Task: estimate the r²SCAN+U result for monoclinic iron orthoniobate [P2/c, monoclinic].
Answer: average second-order on-site IFC of Fe atoms 221 N/m, average second-order on-site IFC of Nb atoms 464 N/m and average second-order on-site IFC of O atoms 214 N/m